First-principles data

At the r2SCAN level, Na2FeC5N6H4O3 (space group Pnnm, no. 58) shows a cell volume (84 atoms) of 1126 Å³.

At the MACE-MPA-0 (machine-learned potential) level, SiGe (space group P6_3/mmc, no. 194) shows a cell volume of 73.52 Å³, a number of atoms in the cell of 4 and a volume per atom of 18.38 Å³.

According to r2SCAN+D3(BJ), ErSeI (space group Pmmn, no. 59) (remark: not the ground state) has a cell volume (Z = 2) of 207.3 Å³.

According to PET-OMat-S (machine-learned potential), L21 TmPd2Sn has a cell volume of 306.8 Å³, a number of atoms in the cell of 16 and a volume per atom of 19.17 Å³.